DFT results

PET-OMAD-S (machine-learned potential) gives Al₅InGa₂N₈ [Cm] a unit cell volume (32 atoms) of 360.6 Å³.